| formula | space group | method | remark | net moment m per formula unit [μ_B] |
|---|---|---|---|---|
| rhombohedral FrOsF6 | R-3m | LDA | other calculations of this phase find no net moment | 3.00 |
| BaTi2Sb2 | I4/mmm | PBE | - | 0.00 |
| trigonal Y2IrI2 | P-3m1 | r2SCAN+rVV10 | - | 0.00 |
| orthorhombic NbO2Br (niobium dioxide bromide) | Pmn2_1 | r2SCAN+rVV10 | - | 0.00 |
| monoclinic CsLiZn3O4 | Cm | r2SCAN | - | 0.00 |
| In2MoO6 | C2/c | r2SCAN+rVV10 | - | 0.00 |
| cubic CsUO3 | Pm-3m | r2SCAN+U | - | 0.00 |
| trigonal Mg9W12(OH)2S24I4Cl12 | P3 | r2SCAN | - | 0.00 |
| orthorhombic NiPdGe2 | Pmc2_1 | r2SCAN | - | 0.00 |
| orthorhombic CoCu | Cmmm | PBEsol | another spin order may be lower | 1.62 |
| tetragonal LiAl5S8 | P-42m | r2SCAN | - | 0.00 |
| orthorhombic Hf4Ti2Ta6Re3Au4 | Cmmm | PBEsol | - | 0.00 |